First-principles data

compound  space group  system  theory  computed E_gap [eV]
SbAs3Se6  P21/m  +0.8% uniaxial strain along [100]  HSE06+D3  0.94
RbN3  R-3m  on the lattice of KN3  SG4  4.50
CsThTe2Br  P21/m  -  HSE06 hybrid DFT  2.18
diphosphorus triselenide (P₂Se₃)  P3̄m1  lattice fixed to that of As₂Se₃  HSE06+D3(BJ)  0.37